Simulation summary

At the r²SCAN+rVV10 level, rhombohedral ZnPdF6(01-12)/antifluorite Li2O(111) shows a work of interfacial separation of 0.86 J m-2, a shortest interatomic distance across the interface of 1.93 angstrom and an interface dipole of 3.76 eV.